First-principles data

Task: estimate the r²SCAN+rVV10 result for LiAcCl4 [I4_1/a].
Answer: mean Li Bader volume 3.7 Å3, mean Ac Bader volume 23.2 Å3 and mean Cl Bader volume 32.0 Å3

Task: estimate the r2SCAN meta-GGA result for La2ScTaO7 [Imma].
Answer: mean La Bader volume 18.0 Å3, mean Sc Bader volume 8.6 Å3, mean Ta Bader volume 9.1 Å3 and mean O Bader volume 14.0 Å3

Q: What does r2SCAN meta-GGA give for MgTiIrIn [P4mm]?
A: The mean Mg Bader volume is 6.0 Å3, the mean Ti Bader volume is 10.4 Å3, the mean Ir Bader volume is 26.7 Å3 and the mean In Bader volume is 27.8 Å3.

Task: estimate the r2SCAN meta-GGA result for FePd4Ag [Pmmm].
Answer: mean Fe Bader volume 11.0 Å3, mean Pd Bader volume 15.9 Å3 and mean Ag Bader volume 15.2 Å3

Q: What does r2SCAN meta-GGA give for CaAgIn [Pnma]?
A: The mean Ca Bader volume is 15.3 Å3, the mean Ag Bader volume is 29.1 Å3 and the mean In Bader volume is 29.2 Å3.

Q: What does r2SCAN meta-GGA give for Fr3(B12H12)Cl [R-3m]?
A: The mean Fr Bader volume is 42.8 Å3, the mean B Bader volume is 6.7 Å3, the mean H Bader volume is 11.2 Å3 and the mean Cl Bader volume is 39.9 Å3.

Q: What does r2SCAN meta-GGA give for TiMnRh6 [P4/mmm]?
A: The mean Ti Bader volume is 8.8 Å3, the mean Mn Bader volume is 9.9 Å3 and the mean Rh Bader volume is 15.4 Å3.

Q: What does r2SCAN meta-GGA give for WAl14 [P4_2/mnm]?
A: The mean W Bader volume is 35.4 Å3 and the mean Al Bader volume is 14.6 Å3.

Q: What does r2SCAN meta-GGA give for CrPd5Cu2 [Pbam]?
A: The mean Cr Bader volume is 10.3 Å3, the mean Pd Bader volume is 15.8 Å3 and the mean Cu Bader volume is 11.4 Å3.

Task: estimate the r2SCAN meta-GGA result for Mg6MnRh5 [Cmmm].
Answer: mean Mg Bader volume 5.3 Å3, mean Mn Bader volume 18.3 Å3 and mean Rh Bader volume 26.4 Å3

Task: estimate the r2SCAN meta-GGA result for Gd2Si2O7 [C2/m].
Answer: mean Gd Bader volume 15.2 Å3, mean Si Bader volume 2.8 Å3 and mean O Bader volume 16.0 Å3

Task: estimate the r2SCAN meta-GGA result for Zr2TaMo3 [R-3m].
Answer: mean Zr Bader volume 15.2 Å3, mean Ta Bader volume 19.5 Å3 and mean Mo Bader volume 20.8 Å3